DFT results

r2SCAN gives Ag5GaLi2 (space group No. 55) a net spin moment of 0.00 μB/atom.

r2SCAN predicts that CaLa2Pd (space group No. 63) has a net spin moment of 0.20 μB/atom.